Simulation summary

Rh2Ga (Pnma, no. 62)
functional: DFT-r2SCAN
plasma frequency: 3.30 eV
rms Fermi velocity: 3.07 ×10⁵ m/s
resistivity times mean free path: 14.7 ×10⁻¹⁶ Ω m²
lowest plasma frequency: 2.45 eV
highest plasma frequency: 3.92 eV
resistivity times mean free path along best axis: 10.9 ×10⁻¹⁶ Ω m²